Simulation summary

At the r²SCAN level, Pr₈B₇Cl₇ (P1̄) shows a states at the Fermi level of 0.24 per eV per atom.